First-principles data

SnCo₃B (Pm3̄m) by r²SCAN → principal EFG component Vzz at the Co site -2.89 ×10²¹ V/m², asymmetry parameter η of the Co EFG tensor 0.00, unsigned quadrupole coupling constant (QCC) of Co 29.4 MHz, frequency of the uppermost Co NQR line 6.30 MHz, principal EFG component Vzz at the Sn site 0.00 ×10²¹ V/m², principal EFG component Vzz at the B site 0.00 ×10²¹ V/m²
SnCl₄·2H₂O (Pbcn) by r2SCAN+rVV10 → principal EFG component Vzz at the Sn site -13.7 ×10²¹ V/m², asymmetry parameter η of the Sn EFG tensor 0.14, principal EFG component Vzz at the O site -15.2 ×10²¹ V/m², asymmetry parameter η of the O EFG tensor 0.48, unsigned quadrupole coupling constant (QCC) of O 9.43 MHz, frequency of the uppermost O NQR line 2.72 MHz
ordered YSn₀.₅Si₀.₅ (Amm2) by r²SCAN → principal EFG component Vzz at the Sn site -14.3 ×10²¹ V/m², asymmetry parameter η of the Sn EFG tensor 0.35, principal EFG component Vzz at the Si site -2.97 ×10²¹ V/m², asymmetry parameter η of the Si EFG tensor 0.05
Sc₈C₃O₃N (R3̄m) by r²SCAN → principal EFG component Vzz at the N site 0.66 ×10²¹ V/m², asymmetry parameter η of the N EFG tensor 0.00, unsigned quadrupole coupling constant (QCC) of N 0.327 MHz, frequency of the uppermost N NQR line 0.245 MHz
Al₄ZnRu₃ (P4/mmm) by r²SCAN → principal EFG component Vzz at the Zn site 0.23 ×10²¹ V/m², asymmetry parameter η of the Zn EFG tensor 0.00, unsigned quadrupole coupling constant (QCC) of Zn 0.671 MHz, frequency of the uppermost Zn NQR line 0.201 MHz, principal EFG component Vzz at the Al site -1.16 ×10²¹ V/m², asymmetry parameter η of the Al EFG tensor 0.44
IrCoRbS₃ (P2₁/m) by r²SCAN → principal EFG component Vzz at the Rb site -4.78 ×10²¹ V/m², asymmetry parameter η of the Rb EFG tensor 0.63, unsigned quadrupole coupling constant (QCC) of Rb 15.4 MHz, frequency of the uppermost Rb NQR line 8.21 MHz, principal EFG component Vzz at the Co site -5.17 ×10²¹ V/m²
ScRb₂Si₄O₁₀F (I4/m) by r²SCAN → principal EFG component Vzz at the Rb site 1.51 ×10²¹ V/m², asymmetry parameter η of the Rb EFG tensor 0.88, unsigned quadrupole coupling constant (QCC) of Rb 4.88 MHz, frequency of the uppermost Rb NQR line 2.74 MHz, principal EFG component Vzz at the Sc site 3.70 ×10²¹ V/m², asymmetry parameter η of the Sc EFG tensor 0.00
Ca3PdGa3 (C2/m) by r²SCAN → principal EFG component Vzz at the Pd site 3.69 ×10²¹ V/m², asymmetry parameter η of the Pd EFG tensor 0.01, unsigned quadrupole coupling constant (QCC) of Pd 58.9 MHz, frequency of the uppermost Pd NQR line 17.7 MHz
titanium monosulfide (TiS) (Pnma) by r²SCAN → principal EFG component Vzz at the Ti site -1.23 ×10²¹ V/m², asymmetry parameter η of the Ti EFG tensor 0.36, unsigned quadrupole coupling constant (QCC) of Ti 7.34 MHz, frequency of the uppermost Ti NQR line 1.55 MHz, principal EFG component Vzz at the S site 1.51 ×10²¹ V/m², asymmetry parameter η of the S EFG tensor 0.07
Hf4GeP (P4/mcc) by r²SCAN → principal EFG component Vzz at the Hf site -5.74 ×10²¹ V/m², asymmetry parameter η of the Hf EFG tensor 0.98, unsigned quadrupole coupling constant (QCC) of Hf 468 MHz, frequency of the uppermost Hf NQR line 90.0 MHz, principal EFG component Vzz at the Ge site 12.5 ×10²¹ V/m², asymmetry parameter η of the Ge EFG tensor 0.00
Rh₄RuFeSc₂B₂ (P4/mbm) by r²SCAN → principal EFG component Vzz at the Ru site -5.80 ×10²¹ V/m², asymmetry parameter η of the Ru EFG tensor 0.69, unsigned quadrupole coupling constant (QCC) of Ru 64.5 MHz, frequency of the uppermost Ru NQR line 18.0 MHz, principal EFG component Vzz at the Rh site -3.59 ×10²¹ V/m², asymmetry parameter η of the Rh EFG tensor 0.13
Sn₃NiLa₃ (C2/m) by r²SCAN → principal EFG component Vzz at the Ni site 1.36 ×10²¹ V/m², asymmetry parameter η of the Ni EFG tensor 0.52, unsigned quadrupole coupling constant (QCC) of Ni 5.32 MHz, frequency of the uppermost Ni NQR line 2.78 MHz
Sn₄RuBa (I4/mcm) by r²SCAN → principal EFG component Vzz at the Ba site -12.3 ×10²¹ V/m², asymmetry parameter η of the Ba EFG tensor 0.00, unsigned quadrupole coupling constant (QCC) of Ba 70.0 MHz, frequency of the uppermost Ba NQR line 35.0 MHz, principal EFG component Vzz at the Ru site 0.96 ×10²¹ V/m², asymmetry parameter η of the Ru EFG tensor 0.00
Sn₃Ba₂S₈ (C2/m) by r2SCAN+rVV10 → principal EFG component Vzz at the Ba site -12.5 ×10²¹ V/m², asymmetry parameter η of the Ba EFG tensor 0.30, unsigned quadrupole coupling constant (QCC) of Ba 71.4 MHz, frequency of the uppermost Ba NQR line 36.2 MHz
Ta₃ZnCa₄N₈ (R3̄m) by r²SCAN → principal EFG component Vzz at the Zn site 1.21 ×10²¹ V/m², asymmetry parameter η of the Zn EFG tensor 0.00, unsigned quadrupole coupling constant (QCC) of Zn 3.55 MHz, frequency of the uppermost Zn NQR line 1.07 MHz, principal EFG component Vzz at the Ta site 14.3 ×10²¹ V/m², asymmetry parameter η of the Ta EFG tensor 0.14
RhPd3Cu2 (P4/mmm) by r²SCAN → principal EFG component Vzz at the Rh site -2.74 ×10²¹ V/m², asymmetry parameter η of the Rh EFG tensor 0.00, principal EFG component Vzz at the Cu site -0.33 ×10²¹ V/m², asymmetry parameter η of the Cu EFG tensor 0.00, unsigned quadrupole coupling constant (QCC) of Cu 1.74 MHz, frequency of the uppermost Cu NQR line 0.871 MHz